DFT results

Crystal  Symmetry  System  Method  Remark  Result
Fe6RhIr  P4/mmm  -  r2SCAN  -  atomic volume 12.7 Å³ per atom
ZrTiTe4  P2/m  -  rVV10  -  density of states within about 0.4 eV of the Fermi energy 0.494 states/eV per atom
RbSr2RuO5  Immm  -  r2SCAN  -  enthalpy of formation -2.19 eV/atom
orthorhombic RbO(011) with a cubic CsH(111) overlayer, coincidence cell 3  -  -  r2SCAN+rVV10 with HSE06 band edges  -  valence band offset (film relative to the substrate) -0.215 eV; conduction band offset (film relative to the substrate) -0.493 eV
SnO2  P4_2/mnm  migration of the sodium interstitial, rutile, +1 charge state  r2SCAN  -  migration energy along [0 0 1] 0.26 eV; upper bound for the barrier height of long-range 3-D migration 2.71 eV
NaAlSnTeSe3  P1  -  PBEsol  -  bulk modulus K 18 GPa
K2SiP2  Ibam  electrons in the conduction band  HSE06+SOC  -  largest ratio of power factor to scattering time at 300 K 8.0 ×10¹⁰ W/(m K² s); largest ratio of power factor to scattering time at 600 K 22 ×10¹⁰ W/(m K² s); largest ratio of power factor to scattering time at 900 K 42 ×10¹⁰ W/(m K² s)
BN  -  migration of the chromium interstitial, zinc-blende, +2 charge state, unpaired electrons: 2  r2SCAN  this method missed its lab check  migration energy E_m for 3D transport 2.30 eV
MgMn5Se6  C2/m  -  r2SCAN  without LO-TO splitting  highest-frequency Γ mode without LO–TO splitting 239 cm-1
I4/mmm TiH2(101) on P-3m1 Co2AlSi2(11-20)  -  -  r2SCAN+rVV10  -  work of interfacial separation 2.45 J m-2; minimum interfacial distance 1.64 Å; ΔΦ (film relative to the substrate) -0.88 eV
K2OsO2Cl4  I4/mmm  -  HSE06  doubtful: the cells may differ in a second way, such as a distortion that only some of them made, so their differences needn't come from the stated change  calculated bandgap 3.46 eV
MgZrCo4  F-43m  -  r2SCAN  -  atomic volume 13.5 Å³ per atom